DFT results

Crystal, Space group, Theory, Result
Zr2AuGe2, P4/mbm, r2SCAN, "electrons per atom (filled shells, Zr 4d) 3.2; band centre from the Fermi level (filled shells, Zr 4d) -2.65 eV; electrons per atom (filled shells, Au 5d) 9.6; band centre from the Fermi level (filled shells, Au 5d) -5.49 eV; electrons per atom (filled shells, Ge 4s) 1.3; band centre from the Fermi level (filled shells, Ge 4s) -9.88 eV"
Ni8PtGe2, Immm, r2SCAN, "electrons per atom (filled shells, Ni 3d) 8.9; band centre from the Fermi level (filled shells, Ni 3d) -1.83 eV; electrons per atom (filled shells, Pt 5d) 9.0; band centre from the Fermi level (filled shells, Pt 5d) -4.07 eV; electrons per atom (filled shells, Ge 4s) 1.5; band centre from the Fermi level (filled shells, Ge 4s) -10.04 eV"
CN₂O₄Pr₂Si, "P1̄, triclinic", r2SCAN, "electrons per atom (filled shells, O 2p) 5.0; band centre from the valence band top (filled shells, O 2p) -3.06 eV; electrons per atom (filled shells, N 2p) 3.9; band centre from the valence band top (filled shells, N 2p) -2.83 eV"
Ca₂Ga₃Pd₄Si, "P4̄m2, tetragonal", r2SCAN, "electrons per atom (filled shells, Si 3p) 3.0; band centre from the Fermi level (filled shells, Si 3p) -3.26 eV"
Sr2GaGeAs, P21/m, r2SCAN+rVV10, "electrons per atom (filled shells, Ga 4s) 1.2; band centre from the Fermi level (filled shells, Ga 4s) -7.06 eV; electrons per atom (filled shells, Ga 4p) 2.2; electrons per atom (filled shells, Ge 4s) 1.5; band centre from the Fermi level (filled shells, Ge 4s) -8.08 eV; electrons per atom (filled shells, Ge 4p) 3.5"
BGaNi₂O₅, "Pbam, orthorhombic", r2SCAN+U, "electrons per atom (filled shells, B 2p) 1.0; band centre from the valence band top (filled shells, B 2p) -5.66 eV; electrons per atom (filled shells, O 2p) 5.1; band centre from the valence band top (filled shells, O 2p) -3.71 eV"
C₁₃H₁₃N₃O₆, "P1̄, triclinic", r2SCAN+rVV10, "electrons per atom (filled shells, C 2p) 2.7; band centre from the valence band top (filled shells, C 2p) -4.38 eV; electrons per atom (filled shells, H 1s) 0.7; band centre from the valence band top (filled shells, H 1s) -4.65 eV; electrons per atom (filled shells, O 2p) 4.4; band centre from the valence band top (filled shells, O 2p) -3.00 eV"
BiSb₂Sc₆Te₃, "C2/m, monoclinic", r2SCAN+rVV10, "electrons per atom (filled shells, Te 5p) 4.7; band centre from the Fermi level (filled shells, Te 5p) -4.41 eV"
AlAuNiTi, "F4̄3m, cubic", r2SCAN, "electrons per atom (filled shells, Al 3p) 2.7; band centre from the Fermi level (filled shells, Al 3p) -3.84 eV"
Y3NiAl5, P-62m, r2SCAN, "electrons per atom (filled shells, Y 4d) 2.2; band centre from the Fermi level (filled shells, Y 4d) -1.98 eV; electrons per atom (filled shells, Ni 3d) 8.9; band centre from the Fermi level (filled shells, Ni 3d) -1.98 eV; electrons per atom (filled shells, Al 3p) 2.3; band centre from the Fermi level (filled shells, Al 3p) -2.60 eV"
SnTaNbO6, P-31c, r2SCAN, "electrons per atom (filled shells, Sn 5s) 1.9; band centre from the valence band top (filled shells, Sn 5s) -4.44 eV; electrons per atom (filled shells, Sn 5p) 0.8; band centre from the valence band top (filled shells, Sn 5p) -5.09 eV; electrons per atom (filled shells, Ta 5d) 2.3; band centre from the valence band top (filled shells, Ta 5d) -5.65 eV"
F₇LaMn, "P2₁/c, monoclinic", r2SCAN+U, "electrons per atom (filled shells, F 2p) 5.5; band centre from the valence band top (filled shells, F 2p) -1.59 eV"
AuGa₃Y₂, "Cm, monoclinic", r2SCAN, "electrons per atom (filled shells, Y 4d) 2.1; band centre from the Fermi level (filled shells, Y 4d) -2.48 eV; electrons per atom (filled shells, Au 5d) 9.5; band centre from the Fermi level (filled shells, Au 5d) -5.32 eV; electrons per atom (filled shells, Ga 4s) 1.1; band centre from the Fermi level (filled shells, Ga 4s) -6.97 eV"
AuHfSi, "C2/m, monoclinic", r2SCAN, "electrons per atom (filled shells, Hf 5d) 3.3; band centre from the Fermi level (filled shells, Hf 5d) -2.88 eV; electrons per atom (filled shells, Au 5d) 9.5; band centre from the Fermi level (filled shells, Au 5d) -6.00 eV; electrons per atom (filled shells, Si 3p) 3.1; band centre from the Fermi level (filled shells, Si 3p) -4.58 eV"
AlNiPdZr, "P3̄m1, trigonal", r2SCAN, "electrons per atom (filled shells, Al 3p) 2.4; band centre from the Fermi level (filled shells, Al 3p) -3.04 eV"
Ni2IrPdSi2, P4mm, r2SCAN, "electrons per atom (filled shells, Ni 3d) 8.9; band centre from the Fermi level (filled shells, Ni 3d) -2.24 eV; electrons per atom (filled shells, Ir 5d) 8.2; band centre from the Fermi level (filled shells, Ir 5d) -2.92 eV; electrons per atom (filled shells, Pd 4d) 9.3; band centre from the Fermi level (filled shells, Pd 4d) -3.80 eV"